YSc5Ni4 (P4/mmm); r2SCAN meta-GGA; nearest neighbours (Sc–Ni): 2.71 Å; nearest neighbours (Y–Y): 3.18 Å